Task: estimate the r²SCAN+rVV10 result for C<sub>16</sub>H<sub>7</sub>CuN<sub>9</sub> in P-1, triclinic.
Answer: 300 K effective density of valence-band states N<sub>V</sub> 2.4e+20 cm⁻³, energy separation to the next valence band of the same spin 0.17 eV and splitting between the highest spin-up and highest spin-down valence states 0.02 eV

Task: estimate the r2SCAN result for Au<sub>3</sub>C<sub>6</sub>CoKN<sub>6</sub> in P312, trigonal.
Answer: 300 K effective density of valence-band states N<sub>V</sub> 1.7e+20 cm⁻³, energy separation to the next valence band of the same spin 0.00 eV and splitting between the highest spin-up and highest spin-down valence states 0.14 eV